| Formula | Symmetry | Theory | Quadrupole coupling size (Zn) [MHz] | Highest NQR line (Zn) [MHz] | Field gradient Vzz (Al) [×10²¹ V/m²] | Field gradient's asymmetry (Al) | Quadrupole coupling size (Al) [MHz] | Highest NQR line (Al) [MHz] |
|---|---|---|---|---|---|---|---|---|
| AlZnLa<sub>3</sub>Se<sub>7</sub> | P6<sub>3</sub> | r2SCAN+rVV10 | 43.7 | 13.1 | -0.142 | 0.00 | 0.504 | 0.151 |